Zr₂TiAuN (P4/mmm) by r2SCAN -> ε2^inter(0.5 eV) 24, ε2^inter(0.75 eV) 29, ε2^inter(1 eV) 27, ε2^inter(1.25 eV) 26, ε2^inter(1.5 eV) 29, ε2^inter(2 eV) 21
Pr₂Ti₂O₅S₂ (I4/mmm) by r2SCAN with spin–orbit coupling (remark: The undoped crystal's own electrons and holes change the coefficient by 10 μV/K or more up to 10¹⁸ per cm³ at 900 K, and the second set's often at heavier doping and lower temperature too. Those values hang on the gap, and on giving electrons and holes the same relaxation time. r2SCAN usually makes a gap too narrow. In the DFT code and without spin-orbit coupling, HSE06 gives these bands a gap of 2.05 eV) -> Sa (undoped, 600 K) 14 μV/K, Sa (undoped, 900 K) -65 μV/K, intrinsic Seebeck coefficient along the c axis at 600 K 1360 μV/K, intrinsic Seebeck coefficient along the c axis at 900 K 928 μV/K